Computed values

Within GGA-PBE, Co₁₃La₂Si₄ in C2/m, no. 12 is found to have a density of 7.73 g/cm³, an energy above competing phases of 132 meV/atom, a cohesive energy of 5.11 eV/atom and a states at Fermi level of 1.33 per eV per atom.
MgZnO2 in P3m1 (+1.5% uniaxial strain along [0001]) was studied in PET-OMAD-S (machine-learned potential), where its volume equals 11.9 Å³/atom.
Within r²SCAN, Fe5Co3 in Cmmm is found to have a magnetic moment of 2.39 μB/atom.
PbMgLu in P6̄2m, no. 189 (non-spin-polarized) was studied in r²SCAN, where its shear modulus equals 22.1 GPa and its Young's modulus equals 58.9 GPa.
Within GGA-PBE, zinc-blende ZnO (at a pressure of 3 GPa) is found to have a calculated band gap of 0.74 eV. Experiment gives ZnO (zinc blende, F-43m) at ambient pressure a band gap of 3.27 eV.
Within HSE06@PBE, CsNaS in P4/nmm is found to have a calculated smallest direct gap of 3.783 eV.
Within rev-vdW-DF2, a 2D sheet of CoBr₂ (bilayer, parallel stacking, Br over Co) is found to have a largest spin moment on one atom of 2.423 μB.
Within GGA-PBEsol, CaO (at a pressure of 15 GPa) is found to have a calculated band gap of 3.47 eV. Experiment gives CaO (rocksalt, Fm-3m) at ambient pressure a band gap of 6.9 eV.
Within r²SCAN+rVV10, ThSe₂ in Pnma, no. 62 is found to have a formation energy of -2.04 eV/atom.
Within r²SCAN, WTa in Pm3̄m, no. 221 is found to have a formation energy of -0.10 eV/atom.
TlI₇ in Pbam, no. 55 was studied in HSE, where its calculated least direct gap equals 1.41 eV.
ordered Mg₀.₅Zn₀.₅S₀.₅Se₀.₅ in P3m1, no. 156 was studied in HSE06@PBE, where its calculated smallest direct gap equals 2.726 eV.
CdBiAgSe₃ in P3m1, no. 156 was studied in r²SCAN, where its density equals 7.53 g/cm³, its energy above competing phases equals 45 meV/atom and its cohesive energy equals 2.72 eV/atom.
YLa₄S₄Cl in C2/m, no. 12 was studied in r²SCAN, where its bulk modulus equals 79 GPa.
Within r²SCAN, Th₃Si₅H in P6̄2m, no. 189 is found to have a resistivity at 300 K of a square wire 8 nm wide in r2SCAN of 84.4 μΩ cm.
FeMnSe₂ in P3̄m1, no. 164 (uniaxial strain ε = -2.4% along [0001]) was studied in GGA-PBE (remark: doubtful), where its density of states within about 0.2 eV of the Fermi level equals 0.418 states/eV per atom and its spin polarisation near the Fermi level equals 47.58 %.